## MgAu5 [P-62m]
r2SCAN meta-GGA results
density of states at the Fermi energy including spin-orbit interaction: 0.27 per eV per atom